DFT results

When orthorhombic Cs5P2I2 [Cmce, orthorhombic] is calculated with r2SCAN+rVV10, the net spin magnetic moment including spin–orbit interaction is 1.00 μB per formula unit. We ran r2SCAN meta-GGA on orthorhombic MgTa3Ru4 [Pmmm, orthorhombic] and found that its net spin magnetic moment including spin–orbit interaction is 0.06 μB per formula unit. We ran r2SCAN+rVV10 on Ba8IrF2 [C2/m] and found that its net spin magnetic moment including spin–orbit interaction is 1.56 μB per formula unit. When monoclinic La6Au2N [P21/c, monoclinic] is calculated with r2SCAN meta-GGA, the net spin magnetic moment including spin–orbit interaction is 0.75 μB per formula unit.